DFT results

MgNi6As4 (P-6m2)
functional: PBEsol+DMFT
Sommerfeld coefficient γ: 15.88 mJ/(mol K²)

LaRhPtAl2 (P4/nmm), (100) surface, 6.5 Å film
functional: PBEsol+DMFT
Sommerfeld coefficient γ: 6.420 mJ/(mol K²)